{"formula": "cubic Sr₆SnO₈", "sg": "Fm3̄m", "xc": "DFT (r2SCAN)", "energy above the convex hull [meV per atom]": 31, "cohesive energy (E_coh) [eV/atom]": 5.24, "density [g/cm³]": 4.93, "formation energy with SOC [eV/atom]": -2.788}